Q: What does r2SCAN meta-GGA give for PuRu$_3$B$_2$ (#191)?
A: The electric field gradient V$_{zz}$ at Ru is 9.52 ×10²¹ V/m², the Ru quadrupolar asymmetry parameter η$_Q$ is 0.36, the absolute value of the nuclear quadrupole coupling constant of ruthenium is 106 MHz, the Ru NQR frequency ν$_{NQR}$ (highest line) is 31.0 MHz, the electric field gradient V$_{zz}$ at B is -0.07 ×10²¹ V/m² and the B quadrupolar asymmetry parameter η$_Q$ is 0.00.

Q: What does revPBE give for hafnium germanate (HfGeO$_4$) (#88)?
A: The shear modulus of a randomly oriented polycrystal is 83.6 GPa, the isotropic Young's modulus is 220 GPa, the Poisson's ratio (polycrystalline average) is 0.315, the elastic constant C$_{11}$ is 382 GPa, the elastic constant C$_{12}$ is 156 GPa and the elastic constant C$_{13}$ is 118 GPa.